{"formula": "IrSc3O", "sg": "Cmcm", "xc": "r2SCAN meta-GGA", "remark": "metallic, and in good metals electrons carry most of the heat", "K/μ": 2.40, "longitudinal sound velocity [km/s]": 5.40, "transverse speed of sound [km/s]": 2.80, "vm [km/s]": 3.13, "Debye temperature [K]": 369, "minimum lattice thermal conductivity κ_min [W m⁻¹ K⁻¹]": 0.96}
{"formula": "CuYSe2", "sg": "P3m1", "case": "at T = 300 K", "xc": "r2SCAN meta-GGA", "a-axis lattice thermal conductivity of a single 100 nm grain [W m⁻¹ K⁻¹]": 2.3, "lattice thermal conductivity along the b axis within a single 100 nm grain [W m⁻¹ K⁻¹]": 2.3, "lattice thermal conductivity along the c axis within a single 100 nm grain [W m⁻¹ K⁻¹]": 1.4}
{"formula": "SnSi2", "sg": "I4_1/amd", "case": "+1.6% biaxial strain parallel to (110)", "xc": "AM05", "calculated E_gap [eV]": 0.00}
{"formula": "WNb2S5Se", "sg": "Cm", "case": "neutral Nb vacancy, cell size N_atoms = 36", "xc": "r2SCAN meta-GGA", "DOS within ~0.4 eV of EF [states/eV per atom]": 0.528}
{"formula": "C18H30Cl2O2P2PtS2", "sg": "P-1", "xc": "r2SCAN+rVV10", "enthalpy of formation [eV/atom]": -0.25}
{"formula": "Li4NCl", "sg": "R-3m", "case": "hole transport", "xc": "HSE06 with spin–orbit coupling", "max. power factor/τ (T = 300 K) [×10¹⁰ W/(m K² s)]": 17, "max. power factor/τ (T = 600 K) [×10¹⁰ W/(m K² s)]": 34, "max. power factor/τ (T = 900 K) [×10¹⁰ W/(m K² s)]": 48}
{"formula": "Al2Ge2O7", "sg": "C2/c", "case": "at T = 300 K", "xc": "r2SCAN meta-GGA", "κph [W m⁻¹ K⁻¹]": 12, "isotopically pure lattice thermal conductivity [W m⁻¹ K⁻¹]": 12, "lattice thermal conductivity at a grain size of 100 nm [W m⁻¹ K⁻¹]": 6.4, "lattice contribution to the thermal diffusivity [mm²/s]": 5.0, "isochoric heat capacity per unit volume [MJ/(m³ K)]": 2.42, "anharmonic phonon line width in % of frequency (heat-capacity-weighted average)": 1.3}
{"formula": "CdI2-type vanadium(II) chloride", "sg": "P-3m1", "case": "at T = 600 K", "xc": "r2SCAN+U+rVV10", "50% quantile of the κL-weighted phonon frequency distribution [1/cm]": 76, "90% quantile of the κL-weighted phonon frequency distribution [1/cm]": 138}
{"formula": "SnFeNb", "sg": "F-43m", "xc": "r2SCAN meta-GGA", "spontaneous magnetization [T]": 0.21, "spin polarization of the density of states at the Fermi level [%]": -100}
{"formula": "CuPd(110)/MoN-terminated molybdenum mononitride (11−20)", "xc": "r2SCAN+rVV10", "separation work [J m-2]": 3.19, "work of adhesion Wad (at most 2γ_metal) [J m-2]": 3.19, "angle of contact [deg]": 51, "interface spacing [Å]": 2.11}
{"formula": "Ta3HfSi2", "sg": "Fmm2", "xc": "r2SCAN meta-GGA", "V/N [Å³ per atom]": 16.5}
{"formula": "MnCr2Se4", "sg": "Fd-3m", "xc": "r2SCAN meta-GGA", "first-neighbor distance r(Mn–Se) [Å]": 2.51, "first-neighbor distance r(Cr–Se) [Å]": 2.56}
{"formula": "Ni2RhSe6", "sg": "C2/m", "xc": "r2SCAN+rVV10", "imaginary dielectric function ε2 (interband only) at 3 eV": 12, "imaginary dielectric function ε2 (interband only) at 5 eV": 4.4}
{"formula": "scheelite-type yttrium orthovanadate", "case": "Y-on-vanadium antisite defect", "xc": "HSE06 hybrid DFT", "transition level (0/2+) above Ev [eV]": 1.42, "transition level (0/2+) below Ec [eV]": 2.98, "acceptor level (-/0) above Ev [eV]": 1.43, "acceptor level (-/0) below Ec [eV]": 2.97, "double acceptor level (2-/-) above Ev [eV]": 1.65, "double acceptor level (2-/-) below Ec [eV]": 2.74}
{"formula": "Zn2Sr(0 1 1) slab", "sg": "Imma", "case": "terminated by Zn over Zn and Sr", "xc": "r2SCAN meta-GGA", "half the trace of the surface stress tensor (tensile positive) [N/m]": 0.3}
{"formula": "SnCu2Ag2", "sg": "I4mm", "xc": "r2SCAN meta-GGA", "enthalpy of formation [eV/atom]": 0.16}